As3 Hg1 Mg1 P1 Pb2 (#1) was studied in PET-OMAD-S+D3(BJ) (machine-learned potential), where its unit-cell volume equals 219.0 Å³ and its number of formula units Z equals 1.
ZrMo2O8 (zirconium(IV) molybdate) (#12) was studied in r²SCAN+rVV10, where its cell volume (Z = 2) equals 313.9 Å³ and its volume per atom equals 14.27 Å³.
SrCaCu2O4 (P4/mmm) was studied in DFT (PBEsol), where its volume of the unit cell (8 atoms) equals 98.02 Å³ and its volume per atom equals 12.25 Å³.
Ca1 Sn2 (#11) was studied in HISS, where its conventional cell volume equals 166.1 Å³ and its number of atoms in the cell equals 6.
Within r2SCAN meta-GGA, Ag5InSn (C2/c) is found to have a conventional cell volume (Z = 4) of 538.4 Å³ and a volume per atom of 19.23 Å³.
Bi1 Ga2 O6 Sc1 (#146) was studied in BLYP, where its unit cell volume (hexagonal axes) equals 376.6 Å³ and its number of formula units Z equals 3.
ZrHfO4 (P21/c) was studied in r2SCAN meta-GGA, where its cell volume V equals 152.5 Å³ and its number of formula units Z equals 2.
GaAlPSb (Pmm2) was studied in DFT (PBE), where its unit cell volume equals 101.3 Å³, its number of atoms in the cell equals 4 and its volume per atom equals 25.32 Å³.
VMo3 (Immm) was studied in HSE06 hybrid DFT, where its volume of the unit cell equals 118.2 Å³ and its number of formula units Z equals 2.
C1 N1 Nb1 W1 (#187) was studied in DFT (PBEsol), where its volume of the unit cell equals 48.30 Å³ and its number of atoms in the cell equals 4.
Ag1 Ca2 Mo1 O6 (#12) was studied in DFT (PBEsol), where its unit-cell volume equals 256.1 Å³ and its number of atoms in the cell equals 20.
Mo1 Nb1 Ru6 (#123) was studied in r2SCAN meta-GGA, where its cell volume equals 114.5 Å³, its number of formula units Z equals 1 and its volume per atom equals 14.31 Å³.
As1 Pd2 Ru2 Sb1 (#115) was studied in optB88-vdW, where its unit cell volume (6 atoms) equals 108.1 Å³.
Tl2Se (dithallium selenide) (#164) was studied in vdW-DF3-opt1, where its unit cell volume (3 atoms) equals 94.02 Å³ and its volume per atom equals 31.34 Å³.
Within SevenNet-0 (machine-learned potential), C1 N1 Ti4 (#13) is found to have a unit-cell volume of 156.2 Å³ and a number of atoms in the cell of 12.
MgZn3Sn2O8 (Pm) was studied in MACE-MPA-0 (machine-learned potential), where its cell volume equals 168.2 Å³, its number of formula units Z equals 1 and its volume per atom equals 12.02 Å³.
Ca1 Ge2 In1 Ru1 (#131) was studied in r2SCAN meta-GGA, where its unit cell volume (40 atoms) equals 802.8 Å³.
WZrTi2N4 (Pmm2) was studied in DFT (PBEsol), where its conventional cell volume (Z = 1) equals 80.29 Å³.
Pb4 S3 Se2 Sn1 (#139) was studied in PET-MAD-S 1.6 (machine-learned potential), where its cell volume equals 550.8 Å³ and its number of atoms in the cell equals 20.
Within DFT (PBEsol), KAuF4 (potassium tetrafluoroaurate(III)) (#140) is found to have a unit cell volume (Z = 4) of 415.5 Å³.
Cd4 K1 P3 (#166) was studied in PBEsol+D3(BJ), where its cell volume V (hexagonal axes) equals 542.4 Å³ and its number of atoms in the cell equals 24.
Within r2SCAN meta-GGA, Th(SO4)(SeO3) (Pmn21) is found to have a unit cell volume (20 atoms) of 377.0 Å³.
Within r²SCAN+rVV10, Mn2 O4 Pd1 (#14) is found to have a unit cell volume of 146.0 Å³ and a number of formula units Z of 2.
Sb1 Sc1 Se3 (#160) was studied in rev-vdW-DF2, where its cell volume (hexagonal axes) equals 381.8 Å³, its number of formula units Z equals 3 and its volume per atom equals 25.45 Å³.